Zn3Ca5 (P4/mmm, tetragonal)
functional: r²SCAN
imaginary dielectric function ε_2 (interband only) at 0.5 eV: 49
imaginary dielectric function ε_2 (interband only) at 0.75 eV: 33
imaginary dielectric function ε_2 (interband only) at 1 eV: 18
imaginary dielectric function ε_2 (interband only) at 1.25 eV: 13
imaginary dielectric function ε_2 (interband only) at 1.5 eV: 13
imaginary dielectric function ε_2 (interband only) at 2 eV: 4.6

Na2TiSnF8 (Cmmm)
functional: r²SCAN
hull distance: 91 meV atom⁻¹
cohesive energy of the solid: 4.54 eV/atom
mass density: 3.41 g cm⁻³
spin-orbit-corrected formation energy per atom: -3.107 eV/atom